Calculations on Ge3O8Sn (space group Cmmm) with LDA yield a theoretical smallest direct gap of 1.420 eV.
Calculations on AuScTe2 (space group I-42d) with HSEsol yield a theoretical smallest direct gap of 2.001 eV.
Calculations on inverse spinel In2MgO4 (space group Imma) with AM05 yield a theoretical smallest direct gap of 1.462 eV.
With HSE06+D3(BJ), we obtain for Hf2S4Se2Sn (space group P3m1) (+1.5% biaxial strain in the (0001) plane) a theoretical smallest direct gap of 2.180 eV and a median energy of the optical transitions of 5.688 eV.